Task: estimate the PET-OMAD-S (machine-learned potential) result for K2I3Br (C2/m) (remark: doubtful: the cell and its end members may not have kept one structure).
Answer: KBr2–KI2 mixing energy (C2/m endmembers as reference) 48.66 meV/atom